Calculated properties

[SCAN+rVV10] Ca2TaO4 in I4/mmm: mean atomic volume = 13.4 A^3/atom